Crystal & Symmetry & Case & Functional & Remark & Result \\
\hline
beta-Ga2O3 & C2/m & interstitial O next to interstitial O & DFT (r2SCAN) & - & pair binding energy (Oᵢ⁺¹ + Oᵢ⁺¹ ⇌ (Oᵢ-Oᵢ)⁺², positive means attraction) -0.14 eV; pair binding energy (Oᵢ⁰ + Oᵢ⁰ ⇌ (Oᵢ-Oᵢ)⁰, positive means attraction) 0.26 eV; pair binding energy (Oᵢ⁻² + Oᵢ⁰ ⇌ (Oᵢ-Oᵢ)⁻², positive means attraction) 1.09 eV \\
Si & - & Bi–B defect pair (Bi_Si–B_Si) & hybrid DFT (HSE06) & - & pair binding energy (B_Si⁻¹ + Bi_Si⁺¹ ⇌ (B_Si-Bi_Si)⁰, positive means attraction) 0.60 eV \\
4H-SiC & #186 & Sc–Ge defect pair (Sc_Si–Ge_Si) & hybrid DFT (HSE06) & - & pair binding energy (p-type limit, EF = Ev, positive means attraction) -0.05 eV; pair binding energy (EF = Ev + Eg/2, positive means attraction) -0.07 eV; pair binding energy (n-type limit, EF = Ec, positive means attraction) -0.07 eV; pair binding energy (neutral defects, positive means attraction) -0.05 eV \\
monoclinic HfO₂ & #14 & Sn–C defect pair (Sn_Hf–C_O) & PBE0 & the host may rearrange around C_O–Sn_Hf(+6); C_O–Sn_Hf(+6) may not be converged; the host may rearrange around C_O(+6); C_O(+6) may not be converged & pair binding energy (C_O⁺⁶ + Sn_Hf⁰ ⇌ (C_O-Sn_Hf)⁺⁶, positive means attraction) -0.46 eV \\
α-Al₂O₃ & #167 & Ca–C defect pair (Ca_Al–C_Al) & DFT (r2SCAN) & the host may rearrange around C_Al(-2) & pair binding energy (C_Al⁻² + Ca_Al⁻¹ ⇌ (C_Al-Ca_Al)⁻³, positive means attraction) 0.14 eV \\
ordered Hf₀.₅Zr₀.₅O₂ & #7 & H–Y defect pair (Hᵢ–Y_Hf), an ordered alloy & hybrid DFT (HSE06) & - & pair binding energy (EF = Ev + Eg/2, positive means attraction) 0.24 eV; pair binding energy (n-type limit, EF = Ec, positive means attraction) 0.22 eV; pair binding energy (neutral defects, positive means attraction) 4.89 eV \\
monoclinic indium gallium zinc oxide InGaZnO₄ & #10 & Zn–W defect pair (Zn_Ga–W_In), an ordered alloy & PBE0 & W_In(+3) may not be converged & pair binding energy (W_In⁺³ + Zn_Ga⁻¹ ⇌ (W_In-Zn_Ga)⁺², positive means attraction) 0.95 eV \\
monoclinic ZrO₂ & #14 & F–Ti defect pair (Fᵢ–Ti_Zr) & hybrid DFT (HSE06) & Ti_Zr–F_i can rearrange into a lower defect; F_i can rearrange into a lower defect & pair binding energy (Ti_Zr⁰ + Fᵢ⁻¹ ⇌ (Ti_Zr-Fᵢ)⁻¹, positive means attraction) 0.19 eV; pair binding energy (Ti_Zr⁻¹ + Fᵢ⁻¹ ⇌ (Ti_Zr-Fᵢ)⁻², positive means attraction) 0.02 eV \\